Q: What does r²SCAN give for La₂Ga₂Al intermetallic (C2/m, No. 12)?
A: The density of states at the Fermi level is 0.46 per eV per atom.

Q: What does r²SCAN give for lanthanum nickel silicide (La₂Ni₃Si) (Fmmm, No. 69)?
A: The density of states at the Fermi level is 0.62 per eV per atom.

Task: estimate the r²SCAN result for Ti₄AuC₂P (P6̄m2, No. 187).
Answer: density of states at the Fermi level 0.65 per eV per atom

Task: estimate the r²SCAN result for Pr5GeSi2 (I4/mcm).
Answer: density of states at the Fermi level 0.62 per eV per atom

Q: What does r²SCAN give for PdCuAu₆ intermetallic (P4/mmm, No. 123)?
A: The density of states at the Fermi level is 0.28 per eV per atom.

Task: estimate the r²SCAN result for TiVMn (Imma).
Answer: density of states at the Fermi level 0.41 per eV per atom

Q: What does r²SCAN give for protactinium iron boride (PaFe₂B₆) (Immm, No. 71)?
A: The density of states at the Fermi level is 0.32 per eV per atom.

Task: estimate the r2SCAN+rVV10 result for Y₄GaTeSe₂ (P2/m, No. 10).
Answer: density of states at the Fermi level 0.42 per eV per atom

Q: What does r²SCAN give for La₆Fe₂Zn intermetallic (Immm, No. 71)?
A: The density of states at the Fermi level is 0.82 per eV per atom.

Q: What does r²SCAN give for SrPd₂Sn₄ intermetallic (Pnma, No. 62)?
A: The density of states at the Fermi level is 0.41 per eV per atom.

Q: What does r²SCAN give for titanium niobium nitride (Ti₄NbN₂) (R3̄m, No. 166)?
A: The density of states at the Fermi level is 0.55 per eV per atom.

Q: What does r²SCAN give for Mn₂Fe₃Al₃ intermetallic (Immm, No. 71)?
A: The density of states at the Fermi level is 0.48 per eV per atom.